Simulation summary

| formula | symmetry | method | result |
|---|---|---|---|
| Ba2PtSi3 | Fmmm | r²SCAN | unit cell volume (48 atoms) 1227 Å³ |
| cubic Ge3N4 | I-43d, No. 220 | LDA | unit cell volume 304.7 Å³; number of atoms in the cell 28 |
| tetragonal SnTaTi2 | P4/mmm, No. 123 | optB86b-vdW | unit cell volume 71.76 Å³; number of formula units Z 1; volume per atom 17.94 Å³ |
| orthorhombic Ru2MoTi3 | Cmmm, No. 65 | PBEsol | unit cell volume 173.8 Å³; number of formula units Z 2 |
| monoclinic NbTaAs2 | Cm, No. 8 | r²SCAN | unit cell volume 283.7 Å³; number of formula units Z 4 |
| Cd2GeSiP4 | I-4 | HSE06 | unit cell volume 349.6 Å³; number of formula units Z 2 |
| tetragonal PtYP2 | I-4m2, No. 119 | HSE06 | unit cell volume (8 atoms) 147.1 Å³ |
| hexagonal Ti3Se4 | P63/m, No. 176 | r2SCAN+rVV10 | unit cell volume 298.8 Å³; number of formula units Z 2; volume per atom 21.34 Å³ |